Simulation summary

| Formula | Symmetry | Functional | Result |
|---|---|---|---|
| Y4SiSe2S | P2/m | r2SCAN meta-GGA | ε<sub>2</sub>^inter(3 eV) 6.1; ε<sub>2</sub>^inter(5 eV) 6.1 |
| NbWMn4 | F-43m | r2SCAN meta-GGA | ε<sub>2</sub>^inter(0.5 eV) 79; ε<sub>2</sub>^inter(0.75 eV) 56; ε<sub>2</sub>^inter(1 eV) 42; ε<sub>2</sub>^inter(1.25 eV) 41; ε<sub>2</sub>^inter(1.5 eV) 38; ε<sub>2</sub>^inter(2 eV) 29 |
| Ca2BiAs2 | P4/mbm | r2SCAN+rVV10 | ε<sub>2</sub>^inter(0.5 eV) 9.6; ε<sub>2</sub>^inter(0.75 eV) 27; ε<sub>2</sub>^inter(1 eV) 30; ε<sub>2</sub>^inter(1.25 eV) 38; ε<sub>2</sub>^inter(1.5 eV) 29; ε<sub>2</sub>^inter(2 eV) 16 |
| TaIr3In2 | P4/mmm | r2SCAN meta-GGA | ε<sub>2</sub>^inter(0.5 eV) 26; ε<sub>2</sub>^inter(0.75 eV) 20; ε<sub>2</sub>^inter(1 eV) 22; ε<sub>2</sub>^inter(1.25 eV) 27; ε<sub>2</sub>^inter(1.5 eV) 25; ε<sub>2</sub>^inter(2 eV) 16 |
| LuBe<sub>13</sub> | Fm-3c, cubic | r2SCAN meta-GGA | ε<sub>2</sub>^inter(0.5 eV) 57; ε<sub>2</sub>^inter(0.75 eV) 19; ε<sub>2</sub>^inter(1 eV) 13; ε<sub>2</sub>^inter(1.25 eV) 15; ε<sub>2</sub>^inter(1.5 eV) 14; ε<sub>2</sub>^inter(2 eV) 18 |
| PtCuAl | C2/m, monoclinic | r2SCAN meta-GGA | ε<sub>2</sub>^inter(0.5 eV) 50; ε<sub>2</sub>^inter(0.75 eV) 40; ε<sub>2</sub>^inter(1 eV) 28; ε<sub>2</sub>^inter(1.25 eV) 19; ε<sub>2</sub>^inter(1.5 eV) 15; ε<sub>2</sub>^inter(2 eV) 9.3 |
| WPdPt<sub>14</sub> | P4/mmm, tetragonal | r2SCAN meta-GGA | ε<sub>2</sub>^inter(3 eV) 12; ε<sub>2</sub>^inter(5 eV) 5.4 |
| La<sub>6</sub>Sb<sub>2</sub>AsSe<sub>3</sub> | C2/m, monoclinic | r2SCAN+rVV10 | ε<sub>2</sub>^inter(3 eV) 6.9; ε<sub>2</sub>^inter(5 eV) 7.5 |
| Ta<sub>4</sub>BS<sub>5</sub> | C2/m, monoclinic | r2SCAN meta-GGA | ε<sub>2</sub>^inter(3 eV) 12; ε<sub>2</sub>^inter(5 eV) 8.0 |
| BaTiSe<sub>3</sub> (barium titanium selenide) | C222<sub>1</sub>, orthorhombic | r2SCAN+rVV10 | ε<sub>2</sub>^inter(3 eV) 7.9; ε<sub>2</sub>^inter(5 eV) 6.7 |
| La<sub>2</sub>Au<sub>6</sub>Sn | P-3m1, trigonal | r2SCAN meta-GGA | ε<sub>2</sub>^inter(3 eV) 7.7; ε<sub>2</sub>^inter(5 eV) 7.8 |
| Y<sub>9</sub>Mg<sub>5</sub>Pt<sub>4</sub> | P4/mmm, tetragonal | r2SCAN meta-GGA | ε<sub>2</sub>^inter(0.5 eV) 89; ε<sub>2</sub>^inter(0.75 eV) 46; ε<sub>2</sub>^inter(1 eV) 29; ε<sub>2</sub>^inter(1.25 eV) 22; ε<sub>2</sub>^inter(1.5 eV) 20; ε<sub>2</sub>^inter(2 eV) 13 |